Computed values

crystal, space group, theory, result
MgHg2Zn2Te5, I-4m2, HSE06, cell volume (20 atoms) 648.8 Å³
fcc gallium, -, PBEsol, cell volume (4 atoms) 70.79 Å³
Ge6SSe3Te2, "Pmm2, no. 25", SOGGA, cell volume 268.1 Å³; number of formula units Z 1; volume per atom 22.34 Å³
Co2CrTe4, "C2/m, no. 12", PET-OMat-S (machine-learned potential), cell volume (Z = 2) 296.2 Å³
Li3PbPt, "R3m, no. 160", r2SCAN, cell volume (hexagonal axes) 252.1 Å³; number of atoms in the cell 15; volume per atom 16.81 Å³
F2La4O6, "Cmm2, no. 35", r2SCAN, cell volume (Z = 2) 400.3 Å³
Co2GaY6, "Immm, no. 71", r2SCAN, cell volume (Z = 4) 895.3 Å³
Cs2O6S2Zn, "R-3m, no. 166", PBEsol, cell volume (hexagonal axes) 544.2 Å³; number of atoms in the cell 33
joséite-A (Bi4S2Te), -, rev-vdW-DF2, "cell volume (hexagonal axes, 21 atoms) 639.2 Å³"
magnesium titanate perovskite, "Pnma, no. 62", rigid-ion Morse (force field), cell volume (Z = 4) 201.6 Å³
BaGaLuSe4, "Pnma, no. 62", r2SCAN+rVV10, cell volume 878.4 Å³; number of atoms in the cell 28
InIrLa, "Pnma, no. 62", r2SCAN, cell volume (12 atoms) 278.0 Å³
Ge2Pt2Zn, "P-3m1, no. 164", PBEsol, cell volume 83.03 Å³; number of atoms in the cell 5
BaLaAl2Ge, Cmcm, r2SCAN, cell volume 567.6 Å³; number of atoms in the cell 20
RhTa5, "Cmmm, no. 65", r2SCAN, cell volume (Z = 2) 206.1 Å³
AgZr2, "I4/mmm, no. 139", AM05, cell volume 123.5 Å³; number of formula units Z 2
Ge3Sc, "P6_3/mmc, no. 194", PET-MAD-S 1.6 (machine-learned potential), cell volume 147.2 Å³; number of atoms in the cell 8
Ta8Si3C, P-3m1, PBEsol, cell volume 196.4 Å³; number of formula units Z 1
AgCs2S3TaTe, "Cc, no. 9", r2SCAN+rVV10, cell volume 1093 Å³; number of atoms in the cell 32; volume per atom 34.16 Å³
Fe4Ta4TiV3, "P2/m, no. 10", PET-OMat-S (machine-learned potential), cell volume (12 atoms) 170.1 Å³; volume per atom 14.18 Å³
Co2MoTa4W, "P4/mmm, no. 123", EAM (force field), cell volume (8 atoms) 127.2 Å³
ScIr2Zn, P4/mmm, r2SCAN, cell volume 60.04 Å³; number of atoms in the cell 4
La4AgO7, P-1, HSE06, cell volume (24 atoms) 381.4 Å³; volume per atom 15.89 Å³
Ag3CuSe2, R32, BEEF-vdW, cell volume (hexagonal axes) 408.5 Å³; number of formula units Z 3